Within DFT-r2SCAN, Ag₂Li₂Na (space group P4/mmm) is found to have a shear modulus G of 10 GPa and a modulus of elasticity in tension of 26 GPa.
the F4̄3m ZnSe (100)/I4₁/a SrWO₄ (001) interface was studied in r²SCAN+rVV10 with HSE06 band edges, where its VBO (film relative to the substrate) equals 3.57 eV and its CBO (film relative to the substrate) equals -0.0370 eV.
Within DFT-r2SCAN, K3Y3Sb4 (space group I-43d) is found to have a volume of 37.1 Å³ per atom.
Within r²SCAN+rVV10 shifted to the HSE06 gap, Br₂CdCl₂In₂ (space group C2/m) is found to have a refractive index n for 589 nm light polarised normal to (001) of 2.24, a refractive index along the b axis at 589 nm of 2.32 and a refractive index at 589 nm for light polarized along a of 2.39.
Within r²SCAN+rVV10, C₁₂H₈ClNO₂S₂ (space group P1̄) is found to have a shortest C–H bond length of 1.08 Å, a shortest O–N bond length of 1.23 Å, a minimum C–C interatomic distance of 1.38 Å, a shortest C–Cl bond length of 1.74 Å and a shortest C–S bond length of 1.78 Å.
Within DFT-r2SCAN, La2AgZn3 (space group Fmmm) is found to have an interband ε2 at 0.5 eV of 87, an interband ε2 at 0.75 eV of 46, an interband ε2 at 1 eV of 39, an interband ε2 at 1.25 eV of 33, an interband ε2 at 1.5 eV of 26 and an interband ε2 at 2 eV of 14.
Within r²SCAN+rVV10, C₃Ge₃Sb₂ (space group P1̄) is found to have an enthalpy of formation of 0.05 eV atom⁻¹.
PRuTi (space group P6̄2m) was studied in DFT-r2SCAN, where its vibrational free energy at 50 K equals 43 meV per atom, its vibrational free energy at 100 K equals 41 meV per atom, its vibrational free energy at 200 K equals 28 meV per atom, its vibrational free energy at 298 K equals 5 meV per atom, its vibrational free energy at 600 K equals -105 meV per atom and its vibrational free energy at 1000 K equals -310 meV per atom.
Mn₂NpO₈U (space group Cmmm) was studied in r²SCAN+U, where its shortest Np–O bond length equals 1.94 Å, its shortest U–O bond length equals 1.95 Å and its shortest Mn–O bond length equals 2.07 Å.
Within DFT-r2SCAN, CoSi (space group Pnma) is found to have a C11 of 405 GPa, a C12 of 121 GPa, a C13 of 136 GPa, a C22 of 248 GPa, a C23 of 126 GPa and a C33 of 372 GPa.
Within DFT-r2SCAN, Y2CoRhAl4 (space group Amm2) is found to have an enthalpy of formation of -0.69 eV atom⁻¹.
beta-GaSe (space group P6₃/mmc) was studied in r²SCAN with spin–orbit coupling, where its undoped a-axis Seebeck coefficient at 900 K equals -663 uV/K and its Seebeck coefficient along c at zero doping and T = 900 K equals 393 uV/K.
Within DFT-PBEsol, Y5O7 (space group C2/m) is found to have a volume of 13.4 Å³ per atom.
When Al2O3 (phase not stated) is measured, the linear thermal expansion coefficient is 8.3 10⁻⁶/K (in the basal plane, typical value) and the linear thermal expansion coefficient is 8.1 10⁻⁶/K (powder, along c, 293 to 773 K, high-temperature XRD). theta-Al₂O₃ (space group C2/m) was studied in DFT-r2SCAN, where its linear thermal expansion coefficient αa at 300 K equals 3.3 ppm/K, its b-axis CTE at 300 K equals 5.6 ppm/K and its lattice thermal expansion coefficient (1/c)(dc/dT) at 300 K equals 4.7 ppm/K.
Within DFT-r2SCAN, FrLiF2 (space group C2/c) is found to have a density-of-states mass of conduction electrons of 0.41 mₑ, a NC (300 K) of 6.7e+18 per cm³, a CB1–CB2 separation of 1.37 eV, a hole effective mass of 6.2 mₑ, a density of states effective mass of holes of 12 mₑ and a valence-band effective DOS at 300 K of 1e+21 per cm³.
Within r²SCAN+rVV10, the (100) surface of La6SbP2Te3 (space group C2/m) (ending in La over SbTe and, on the other side, ending in Te over LaP) is found to have a mean E_surf of 0.66 J/m^2 and a half the trace of the mean surface stress tensor (tensile positive) of 0.9 N/m.
MoSe₂/PtSSe bilayer was studied in r²SCAN+rVV10, where its areal binding energy equals 16.0 meV Å⁻², its interlayer distance equals 3.52 Å and its interface dipole equals -0.0445 eV.
BiOPSr₄ (space group I4mm) was studied in r²SCAN+rVV10 shifted to the HSE06 gap, where its long-wavelength refractive index equals 2.68, its clamped-ion dielectric permittivity ε(∞) equals 7.17, its index of refraction n for 589 nm light equals 3.16, its static electronic birefringence equals 0.067, its birefringence Δn at 589 nm equals 0.190 and its E_onset (direct absorption, α = 1/μm) equals 1.72 eV.
Within DFT-HSE06, the (100) surface of CGe₃Sn₂ (space group Imm2) (film 7.8 angstroms in thickness) is found to have a computed lowest direct band-gap energy E_dir of 0.681 eV.
Within DFT-HSE06, Ti2Ag (space group I4/mmm) is found to have a density of electronic states g(E) within roughly 0.2 eV on either side of the Fermi level of 0.382 states/eV per atom and a mean magnitude of the group velocity on the Fermi surface of 5.270 10⁵ m/s.
C22H18N2O4 (space group P-1) was studied in r²SCAN+rVV10, where its shortest H–O bond length equals 1.06 Å, its shortest C–H bond length equals 1.08 Å, its shortest C–O bond length equals 1.23 Å, its shortest C–N bond length equals 1.32 Å and its minimum C–C interatomic distance equals 1.33 Å.
Within DFT-r2SCAN, AgF₆Pu (space group P3̄1c) is found to have a density-of-states mass of conduction electrons of 37 mₑ, a NC (300 K) of 5.6e+21 per cm³, an energy separation to the next conduction band of the same spin of 0.00 eV, an energy offset to the CBM of the other spin channel of 0.42 eV, a hole effective mass of 11 mₑ and a density of states effective mass of holes of 7.4 mₑ.
Within DFT-r2SCAN, BaPbZn (space group P6₃/mmc) is found to have an absorption cross section per unit volume of a small sphere in water from 400 to 700 nm of 16 μm²/μm³ and an absorption cross section per unit volume of a small sphere in water from 700 to 1350 nm of 4.3 μm²/μm³.
Within DFT-r2SCAN, BaGa₃Ir (space group Pm3̄m) is found to have a compression modulus of 85 GPa.
P₂PdSe₃Y₆ (space group C2/m) was studied in DFT-r2SCAN, where its Y-4d N(EF) per eV per Y atom equals 0.75, its Pd-4d N(EF) per eV per Pd atom equals 0.10, its P-3p N(EF) per eV per P atom equals 0.070 and its Se-4p N(EF) per eV per Se atom equals 0.075.
K₈Sb₂Se (space group Immm) was studied in r²SCAN+rVV10, where its average Bader volume of K equals 25.5 Å^3, its average Bader volume of Sb equals 73.2 Å^3 and its average Bader volume of Se equals 59.8 Å^3.
BiCu₃Se₃ (space group R3̄) was studied in DFT-r2SCAN, where its ab-plane effective electron mass equals 0.23 mₑ and its electron effective mass along [001] equals 0.96 mₑ.
Experimentally, Mo3Te4 (R-3) has a band gap of 0 eV (hR15, a metal, no gap). Chevrel-phase Mo₃Te₄ was studied in DFT-r2SCAN, where its computed energy gap equals 0.00 eV.
Nb₅O₁₇Sr₅ (space group Pnnm) was studied in DFT-r2SCAN, where its C11 equals 224 GPa, its C12 equals 50.4 GPa, its C13 equals 117 GPa, its C22 equals 141 GPa, its C23 equals 68.1 GPa and its C33 equals 318 GPa.
Fm3̄m Ir (111) grown on P4₂/nmc HfO₂ (101) was studied in r²SCAN+rVV10, where its shortest nearest-neighbor distance across the interface equals 2.09 Å and its interface dipole equals 0.522 eV.
Fm3̄m Ag (110) grown on Pnma La₂TiO₅ (100) was studied in r²SCAN+rVV10, where its shortest nearest-neighbor distance across the interface equals 2.38 Å and its interface dipole equals 1.17 eV.
Within DFT-r2SCAN, Bi₃GaO₆ (space group P2₁/c) is found to have a C11 of 207 GPa, a C12 of 107 GPa, a C13 of 104 GPa, a C22 of 218 GPa, a C23 of 101 GPa and a C33 of 210 GPa.